Calculated properties

PBEsol on HSE06 bands with spin–orbit coupling predicts that electrons in CdAs2 (I4122) has a high-energy cut-off of the phonon spectrum of 32 meV.